Computed values

NiRh2S4 (Imma, orthorhombic); r2SCAN; interband part of Im ε(ω) at a photon energy of 0.5 eV: 45; interband part of Im ε(ω) at a photon energy of 0.75 eV: 40; interband part of Im ε(ω) at a photon energy of 1 eV: 33; interband part of Im ε(ω) at a photon energy of 1.25 eV: 25; interband part of Im ε(ω) at a photon energy of 1.5 eV: 20; interband part of Im ε(ω) at a photon energy of 2 eV: 14
Ru4TiZr3 (Pmmm, orthorhombic); r2SCAN; interband part of Im ε(ω) at a photon energy of 0.5 eV: 25; interband part of Im ε(ω) at a photon energy of 0.75 eV: 35; interband part of Im ε(ω) at a photon energy of 1 eV: 27; interband part of Im ε(ω) at a photon energy of 1.25 eV: 24; interband part of Im ε(ω) at a photon energy of 1.5 eV: 24; interband part of Im ε(ω) at a photon energy of 2 eV: 26
GaHfTi2 (P4/mmm, tetragonal); r2SCAN; interband part of Im ε(ω) at a photon energy of 0.5 eV: 83; interband part of Im ε(ω) at a photon energy of 0.75 eV: 51; interband part of Im ε(ω) at a photon energy of 1 eV: 47; interband part of Im ε(ω) at a photon energy of 1.25 eV: 35; interband part of Im ε(ω) at a photon energy of 1.5 eV: 26; interband part of Im ε(ω) at a photon energy of 2 eV: 23
CdMo6S8 (R-3, rhombohedral); r2SCAN; interband part of Im ε(ω) at a photon energy of 3 eV: 14; interband part of Im ε(ω) at a photon energy of 5 eV: 9.5